Simulation summary

NiPdSi in P4/nmm by PET-OMat-S (machine-learned potential) -> volume 12.8 Å³/atom
Al₄InAsSb₄ in R3m, +1.5% uniaxial strain along [11-20] by CHGNet 0.3.0 (machine-learned potential) -> energy relative to the unstrained cell 0.341 meV/atom, uniaxial stress, positive in tension 0.304 GPa
ZnAu₅La₆ in Immm by r2SCAN -> field gradient Vzz (Zn) -1.07 ×10²¹ V/m², field gradient's asymmetry (Zn) 0.57, quadrupole coupling size (Zn) 3.16 MHz, highest NQR line (Zn) 0.899 MHz
wurtzite-stannite ZnCu₂GeS₄, N substitutional on S (N_S), site 2a at 0 0.68 0.36 by r2SCAN with HSE06 band edges (remark: further charges may be stable) -> unpaired electrons (charge 0) 1, unpaired electrons (charge -1) 0.00
kagome Fe3Sn2 in R-3m by PBEsol -> phonon-limited resistivity at 300 K 52.0 μΩ cm
Sn₈Pd₂Sb in P1 by r2SCAN -> states at Fermi level with spin-orbit coupling 0.36 per eV per atom
Sn₄Pt in Ccce, +2.25% shear strain between [010] and [001] by r2SCAN -> mean distance to the nearest neighbour 2.800 Å, shortest distance from Pt to its first shell of neighbours 2.800 Å, longest distance from Pt to its first shell of neighbours 2.825 Å
V₂PtSrO₈ in P3̄m1 by r2SCAN -> mean Bader basin volume (Sr) 17.5 Å³, mean Bader basin volume (Pt) 12.4 Å³, mean Bader basin volume (V) 7.8 Å³, mean Bader basin volume (O) 16.0 Å³
Sc8Ga2Sn in C2/m by r2SCAN -> site moments (Ga) -0.03 μB, site moments (Sn) -0.06 μB
MnNa₂P₅O₁₅ in P2₁/m by r2SCAN+U -> shear modulus 24.9 GPa, Young's modulus 61.1 GPa, Poisson ratio 0.23, density 2.74 g/cm³, hydrostatic bulk modulus 35.2 GPa, universal anisotropy index 0.72
Sn₂In₃CoCa₃ in P6̄2m by vdW-DF-cx -> density of states within about 0.4 eV of the Fermi level 0.543 states/eV per atom
AuCu3-type In₃Yb by r2SCAN -> density 8.80 g/cm³, energy above competing phases -51 meV/atom, cohesive energy 2.79 eV/atom
AlBeNa₃Si₂O₈ in P2₁2₁2 by r2SCAN -> volume 11.9 Å³/atom
AgAuSe in Cc by r2SCAN+rVV10 -> mean electron effective mass 0.25 m_e
C15H13ClN2O2S in P-1, F on O's site, site 2i at 0.43 0.43 0.11 by r2SCAN+rVV10 with HSE06 band edges -> unpaired electrons (charge +1) 0.00, unpaired electrons (charge 0) 1, unpaired electrons (charge -1) 0.00
PuNi₂Rb₂S₄ in C2/m by r2SCAN -> band centre from the Fermi level (filled shells, Pu 5f) -0.99 eV, electrons per atom (filled shells, S 3p) 4.8, band centre from the Fermi level (filled shells, S 3p) -3.65 eV
Ti₅Cr₅La₈Ca₂O₃₀ in P1̄ by HSE06 -> sizes of the largest moments within atomic spheres (Cr) 2.41 μB, sizes of the largest moments within atomic spheres (Ti) 0.63 μB
CdCsP in P6₃/mmc by vdW-DF -> volume 35.2 Å³/atom
InTi₂N MAX phase, Fe substitutional on Ti (Fe_Ti), 1 in 16 by r2SCAN+rVV10 -> density of states within about 0.4 eV of the Fermi level 0.492 states/eV per atom, spin polarisation near the Fermi level -8.33 %, net spin moment of the cell 2.605 μB, largest spin moment on one atom 2.885 μB
FeVSi₂ in Immm by r2SCAN -> largest spin moment within a sphere 1.60 μB, best other order less best altermagnet -67 meV per magnetic atom
Sr3(BO3)2 in R-3c, at 300 K by r2SCAN -> lattice thermal conductivity 1.3 W/(m K), lattice thermal conductivity in 100 nm grains 1.3 W/(m K), lattice thermal diffusivity 0.61 mm²/s, isochoric heat capacity 2.14 MJ/(m³ K)
C₁₇H₇BrMnNO₄ in P1̄ by r2SCAN+rVV10 -> nearest neighbours (H–C) 1.08 Å, nearest neighbours (C–O) 1.15 Å, nearest neighbours (N–C) 1.33 Å, nearest neighbours (C–C) 1.36 Å, nearest neighbours (Mn–C) 1.79 Å, nearest neighbours (C–Br) 1.90 Å
Pt₂BiO₄ in I4₁/a by r2SCAN -> resistivity times mean free path along worst axis 155 ×10⁻¹⁶ Ω m²
NbZr₃CN₃ in P4/mmm by PBEsol -> lowest optical phonon at the zone centre (negative if imaginary) 175.3 cm⁻¹
RuYSi in Pnma by r2SCAN -> resistivity rise at 300 K 0.37 % per K, resistivity at 77 K 10 μΩ cm, resistivity of 8nm wire along best of three axes at 300 K 55 μΩ cm, current weighted mean free path at 300 K 2.6 nm, Drude lifetime at 300 K 7.7 fs, electronic thermal conductivity by Wiedemann Franz at 300 K 10 W/(m K)
Ca3Zn8In in R3m by r2SCAN -> formation energy -0.24 eV/atom
Cu₄V₃ in P6/mmm by PET-MAD-S 1.6 (machine-learned potential) -> lowest optical phonon at the zone centre (negative if imaginary) 57.16 cm⁻¹
Rb₅CmO₄ in Pmmn by r2SCAN+rVV10 -> hole mass (along a) 9.7 m_e, hole mass (along c) 10 m_e
Li4Hg3Pb in P4/mmm by Meep, on r2SCAN+rVV10 -> wire-grid extinction ratio at 365 nm 18.2 dB, wire-grid transmittance at 365 nm 73 %
TiP2O6F2 in P-3m1 by r2SCAN+D3(BJ) -> formation energy -2.85 eV/atom
KNaTeBr4Cl2 in C2 by HSE12 (remark: without LO-TO splitting) -> highest zone-center phonon frequency 257 cm-1
LiHf3N4 in I4/mmm, (100) surface by r2SCAN -> work function 2.69 eV